Simulation summary

Calculations on ordered Hf0.5Zr0.5N (space group #187) with WC yield a formation enthalpy of -1.90 eV per atom.
With r²SCAN+U, we obtain for La2FeVO6 (space group #14) a formation enthalpy of -3.05 eV per atom.
With r2SCAN meta-GGA, we obtain for NaScMo2O8 (space group #164) a formation enthalpy of -2.53 eV per atom.
With DFT (PBE), we obtain for CsCl-type RhIn a formation enthalpy of -0.41 eV per atom.
Calculations on PtTeS (space group P63/mmc) with r²SCAN+rVV10 yield a formation enthalpy of -0.29 eV per atom.
With r2SCAN meta-GGA, we obtain for Tc4CH (space group #63) a formation enthalpy of 0.06 eV per atom.
Calculations on double perovskite La2MgSnO6 with DFT (PBE) yield a formation enthalpy of -2.78 eV per atom.
Calculations on DyAuAl (space group #62) with r2SCAN meta-GGA yield a formation enthalpy of -0.88 eV per atom.